Simulation summary

With r²SCAN+rVV10, we obtain for the (110) face of CdSnP2 chalcopyrite a surface energy of 0.83 J/m².
With r2SCAN, we obtain for the (001) surface of Cd2OS in I-42d (ending in half a plane of Cd over OS) a surface energy of 0.84 J/m².